* CsNb2PS10 [Pc]: HSE06 calculated band gap 2.5 eV
* La3Ir2Pt2Ge4 [Immm]: r²SCAN elastic constant C44 49.4 GPa, elastic constant C55 48.1 GPa, elastic constant C66 62.4 GPa
* CdAl2SeS3 [P1], T/K = 600: r²SCAN cubic-to-harmonic force ratio in percent at classical thermal displacements 25, 4ph percentage of the scattering rate of heat-carrying modes 15, percentage of lattice thermal conductivity from wave-like tunnelling 4
* K3Be2Cl8 [R-3m]: HSE06 calculated band gap 0.0 eV
* Zr4As3P [P-3m1]: r²SCAN L* 75, color coordinate a* 2, b* value 9, CIELAB chroma C* 9
* KHg2F7 [Cmmm]: r²SCAN volume magnetization μ0M 0.084 T, spin polarization at EF -18 %
* Pa6P2Te3S [C2/m]: r²SCAN+rVV10 calculated band gap 0.0 eV
* Hf2ZrGe2 [P4/mbm]: r²SCAN volume per atom 19 Å³/atom